Computed values

[r2SCAN+rVV10] rhombohedral RbTmO2(10-14)/chalcopyrite CaGeN2(110): interfacial work of separation = 1.49 J/m^2, shortest film–substrate distance = 1.90 Å, interfacial dipole energy = -1.73 eV
[r2SCAN+rVV10] C13H14Cl2N2Pb [P21/m]: H–C nearest-neighbor distance = 1.08 Å, N–C nearest-neighbor distance = 1.34 Å, nearest-neighbour C–C distance = 1.39 Å, N–Pb nearest-neighbor distance = 2.66 Å, H–Cl nearest-neighbor distance = 2.84 Å
[DD-RSH-CAM] 2H-zinc(II) selenide, Se monovacancy (V_Se): transition level (0/2+) above E_v = 1.73 eV, transition level (0/2+) below E_c = 1.39 eV
[HSE] C16H14ClNO4 [P-1]: calculated electronic band gap = 2.87 eV